GaAl3 (221) (Pm-3m, no. 221) by r2SCAN+rVV10 => work function 4.18 eV
Heusler Co2FeIn (110) (Fm-3m, no. 225) by DFT-r2SCAN => work function 4.58 eV
Yb2MgS4 thiospinel (110), YbS1.5 (out of YbS2) termination above YbMgS2 by DFT-r2SCAN => work function 5.40 eV
AuAg4, (001) film, about 10 Å thick ({100} on the underlying cubic axes) by DFT-HSE06 => work function 4.05 eV
LaPtGa2Al (001) (Imm2, no. 44), Pt termination above GaAl by DFT-r2SCAN => work function 4.80 eV
PdAsSe (P213), (100) surface by r2SCAN+rVV10 => work function 5.07 eV
MgNb2Ir2 (100) (P4/mbm, no. 127), thickness t = 11.5 Å by HSEsol => work function 4.11 eV
YbAuSb (P63mc), (10-10) surface, 12.1 Å film by DFT-PBEsol => work function 4.41 eV
Zr4CuAs (P4/mcc), (101) surface, 8.3 Å film by DFT-HSE06 => work function 3.53 eV
Au2Sb (0001) (P6_3/mmc, no. 194), thickness t = 12.8 Å by DFT-HSE06 => work function 4.51 eV
Ca2Zn3Al (010) (Cm, no. 8), thickness t = 8.9 Å by DFT-PBEsol => work function 3.64 eV
ScGe (Cmcm), (010) surface by r2SCAN+rVV10 => work function 2.85 eV